Calculated properties

Crystal  Symmetry  Case  Functional  Remark  Result
AuCaO2  C2/m, monoclinic  -  r2SCAN meta-GGA  without LO-TO splitting  highest Γ-point phonon frequency 585 cm⁻¹
Rb2BeF4  Pnma  -  r2SCAN meta-GGA  -  dimensionless Fröhlich coupling strength for electrons 5.21; polaron binding energy for electrons 182 meV; electron effective mass including polaronic renormalisation 2.2 mₑ; effective longitudinal optical phonon frequency 32 meV
Mg2ZnTe3  Cc  Zn vacancy  r²SCAN+rVV10 with HSE06 band edges  -  emission FWHM at 300 K for electron capture in charge state -1 0.32 eV
Ir2Cr  Cm, monoclinic  -  HSE06 hybrid DFT  -  formation energy per atom 0.24 eV per atom
SrRa2Se3  P-3m1, trigonal  vacant Se site, site 2d at 1/3 2/3 0.85  r²SCAN+rVV10 with HSE06 band edges  further charges may be stable  (2+/1+) CTL above the VBM 1.55 eV; (2+/1+) CTL below the CBM 1.41 eV; (1+/0) CTL above the VBM 2.69 eV; (1+/0) CTL below the CBM 0.27 eV
monoclinic Bi2Se3O10(100) grown on rhombohedral BiAlO3(11-20)  -  -  r²SCAN+rVV10 with HSE06 band edges  -  valence band offset ΔE_v (positive if lower in the substrate) -1.29 eV; conduction band offset ΔE_c (positive if lower in the substrate) -0.274 eV
Li3Co2Ti2Hf  Ama2, orthorhombic  -  MACE-MPA-0 (machine-learned potential)  -  Hill shear modulus 18.07 GPa; E_VRH 49.72 GPa; largest normal-mode wavenumber at the simulation cell's Brillouin-zone center 412.5 cm⁻¹; energy relative to the composition-weighted average of Hf3Co2Li3 and Ti3Co2Li3 in their P-62m forms 3.744 meV per atom; Hill-averaged Poisson ratio 0.376; speed of sound (longitudinal, polycrystalline) 4.077 km/s
BaI2  P-62m  -  r²SCAN+rVV10  -  phonon cut-off frequency ν_max 130 cm⁻¹; highest zone-center longitudinal optical phonon frequency 130 cm⁻¹; mean vibrational frequency 70 cm⁻¹; Θ_D from the first moment of the phonon DOS 134 K; widest gap in the phonon density of states 0 cm⁻¹; phonon zero-point energy E_ZP 13.0 meV per atom
Pb2TeBr2  P-3m1, trigonal  -  HSE06 hybrid DFT  -  calculated VBM–CBM gap 2.24 eV
Ga4HgP4Se  R3m, rhombohedral  Li substitutional on Hg  r²SCAN with HSE06 band edges  -  (0/1−) CTL above the VBM 0.05 eV; (0/1−) CTL below the CBM 1.58 eV
Ta0.8Si0.2O2.4/gallium nitride interface  -  -  dielectric-dependent PBE0  a learned potential made the glass  calculated insulator bandgap E_g 6.054 eV
SnBiBS4  P21, monoclinic  at 300 K  r²SCAN+rVV10  -  third-order force as a percentage of the second-order force for classical thermal displacements 18; percentage share of four-phonon interactions in the scattering of heat-conducting phonons 17; coherences' conductivity κ_C as a percentage of total lattice thermal conductivity 15
Ti3C2Sb  P63/mmc, hexagonal  -  r2SCAN meta-GGA  -  occupation n_5p per Sb atom 3.5
CeNCl  P4/nmm  -  r2SCAN meta-GGA  -  DOS effective mass m_d* of the conduction band 28 mₑ; effective density of states at the conduction band edge at 300 K 3.8e+21 cm⁻³; energy difference between the first and second conduction bands 0.00 eV; m_h* 2.1 mₑ; valence-band density-of-states effective mass 10 mₑ; valence-band effective DOS at 300 K 8.3e+20 cm⁻³
Mn23Th6  Fm-3m, cubic  (111) surface  r2SCAN meta-GGA  -  surface energy γ 1.59 J/m^2
2H-WS2  P63/mmc  interstitial Na, in the growth that favours it most  r²SCAN+rVV10 with HSE06 band edges  -  formation energy E_f of the defect with charge +1 for a Fermi level at the top of the valence band 0.17 eV; formation energy E_f of the defect with charge 0 for a Fermi level at the top of the valence band 1.68 eV
Mo3VS8  P63/mmc  -  rVV10  -  formation energy per atom -0.97 eV per atom
Fd-3m NdPt2(100) on Fm-3m Cu(100)  -  -  r²SCAN+rVV10  -  separation work 2.99 J/m^2; minimum atom–atom distance between film and substrate 2.51 angstrom; contact potential difference -0.322 eV
ordered CdSe0.2S0.8  R3m, rhombohedral  -  r²SCAN+rVV10  -  avg. on-site spring constant k of Cd 96 N/m; avg. on-site spring constant k of Se 130 N/m; avg. on-site spring constant k of S 126 N/m
MnCo5  P-62m  -  r2SCAN meta-GGA  -  site-projected magnetic moment of Mn 3.39 μ_B
CaMgS2O8  P-3m1  Au substituting for Mg, 1 in 6  HSE06 hybrid DFT  -  calculated largest gap near E_F 3.790 eV; calculated E_LUMO − E_HOMO 1.738 eV; M_tot per cell 1 μ_B; highest spin moment of any atom 0.680 μ_B
NdCsO2  P63/mmc, hexagonal  -  HSE06 hybrid DFT  -  high-frequency dielectric constant ε_∞ 3.70; refractive index 1.92; optical birefringence 0.070; normal-incidence reflectivity from ε_∞ 0.100; electronic polarizability 9.17 Å³ per formula unit
Ag8CuCo  Cmmm, orthorhombic  -  PET-OMat-S (machine-learned potential)  not the ground state  min. optical phonon freq. at Γ (imag. as negative) 65.48 cm⁻¹
ZnMgGe  F-43m, cubic  -  AM05  -  min. optical phonon freq. at Γ (imag. as negative) 172.2 cm⁻¹